Q: What does r2SCAN give for TiNi4Cu (F-43m, No. 216)?
A: The D_calc is 8.268 g/cm³, the ⟨dNN⟩ is 2.434 Å, the lattice constant a is 6.527 Å and the mean Ti-site bond distance (CN = 16) is 2.737 Å.